DFT results

Task: estimate the r²SCAN+rVV10 result for SbBN2 (P-6m2).
Answer: unit cell volume 46.67 Å³ and number of atoms in the cell 4

Q: What does DFT-LDA give for zinc-blende CdS (F-43m)?
A: The unit cell volume (Z = 4) is 195.3 Å³.

Task: estimate the PET-OMat-S (machine-learned potential) result for AuIn (P4/mmm).
Answer: conventional cell volume 42.80 Å³ and number of formula units Z 1

Q: What does r²SCAN+rVV10 give for NbWSeS3 (Pm)?
A: The volume of the conventional unit cell is 116.5 Å³ and the number of formula units Z is 1.

Task: estimate the DFT (PBE) result for NbC (F-43m).
Answer: conventional cell volume (Z = 4) 112.6 Å³

Task: estimate the PET-OMat-S (machine-learned potential) result for Mg5In4Al (P4/mmm).
Answer: unit cell volume (10 atoms) 226.4 Å³ and volume per atom 22.64 Å³

Task: estimate the DFT-LDA result for TaNi2Si2 (Fmmm).
Answer: cell volume V 247.4 Å³ and number of atoms in the cell 20

Q: What does DFT-LDA give for TiO2 (P3221)?
A: The cell volume V is 173.1 Å³, the number of atoms in the cell is 9 and the volume per atom is 19.23 Å³.

Q: What does DFT (PBE) give for Cu2BiSbS4 (P2_1/m)?
A: The volume of the unit cell (Z = 2) is 350.6 Å³.

Q: What does r²SCAN+rVV10 give for Na2CdGeSe4 (I-4)?
A: The cell volume (16 atoms) is 442.9 Å³.

Task: estimate the r²SCAN+rVV10 result for Cs3AgCl4 (P-4m2).
Answer: unit cell volume (16 atoms) 512.0 Å³

Task: estimate the PBE+U result for Na4CuFeF8 (I4/mcm).
Answer: unit-cell volume (Z = 4) 788.5 Å³

Q: What does r²SCAN+U give for Li2Ni3O6 (C2/m)?
A: The volume of the conventional unit cell is 198.4 Å³ and the number of atoms in the cell is 22.

Task: estimate the r2SCAN meta-GGA result for Nb2VN5 (Cmcm).
Answer: unit cell volume 385.9 Å³ and number of atoms in the cell 32

Task: estimate the r²SCAN+rVV10 result for UO(OH)Cl·H2O (P1).
Answer: cell volume 97.28 Å³ and number of atoms in the cell 8

Q: What does DFT (PBEsol) give for NaAcPb2Se3S (Imm2)?
A: The unit cell volume is 449.5 Å³ and the number of atoms in the cell is 16.

Task: estimate the HSE06 hybrid DFT result for Ti3Ni (Pm-3n).
Answer: cell volume V (Z = 2) 118.4 Å³

Task: estimate the DFT (PBEsol) result for Fe3Co3Ni (R3m).
Answer: unit cell volume (hexagonal axes, 21 atoms) 224.7 Å³

Task: estimate the r2SCAN meta-GGA result for Y2GeO5 (C2/c).
Answer: unit cell volume (64 atoms) 903.7 Å³

Q: What does HISS give for LuNiZn4 (F-43m)?
A: The unit cell volume is 372.8 Å³, the number of atoms in the cell is 24 and the volume per atom is 15.53 Å³.

Q: What does r2SCAN meta-GGA give for ScTaW2C4 (Pnnm)?
A: The unit-cell volume is 347.2 Å³, the number of atoms in the cell is 32 and the volume per atom is 10.85 Å³.

Task: estimate the PET-OMAD-S (machine-learned potential) result for Ti2Al (Immm).
Answer: cell volume 97.55 Å³ and number of formula units Z 2

Task: estimate the rMS-RPBEl result for BaCaCu4Si4 (Cmmm).
Answer: unit cell volume 352.1 Å³ and number of atoms in the cell 20

Q: What does MACE-MPA-0+D3(BJ) (machine-learned potential) give for orthorhombic LaInO3 (Pnma)?
A: The unit-cell volume (Z = 4) is 282.6 Å³.

Task: estimate the SCAN result for MgB4 (Pnma).
Answer: unit cell volume (Z = 4) 176.2 Å³ and volume per atom 8.810 Å³

Q: What does DFT (PBE) give for Pb5Sn5S6Te4 (Cm)?
A: The volume of the unit cell is 1213 Å³ and the number of formula units Z is 2.

Task: estimate the vdW-DF2 result for Cu2Ni (P-3m1).
Answer: unit-cell volume (Z = 1) 37.59 Å³ and volume per atom 12.53 Å³

Q: What does SevenNet-l3i5 (machine-learned potential) give for TiNb2Mn3 (P4/mmm)?
A: The volume of the unit cell (Z = 1) is 84.05 Å³.

Q: What does r2SCAN meta-GGA give for Ba2Ni2Al (Immm)?
A: The unit cell volume (Z = 2) is 264.5 Å³ and the volume per atom is 26.45 Å³.

Task: estimate the r2SCAN meta-GGA result for A15 Nb3Sn (Pm-3n).
Answer: conventional cell volume 149.2 Å³ and number of atoms in the cell 8

Task: estimate the PET-OMAD-S (machine-learned potential) result for K5AuAs2 (P63/mmc).
Answer: cell volume V (16 atoms) 537.8 Å³ and volume per atom 33.61 Å³

Q: What does r²SCAN+D4 give for CsHoZnTe3 (Cmcm)?
A: The unit cell volume (24 atoms) is 860.6 Å³ and the volume per atom is 35.86 Å³.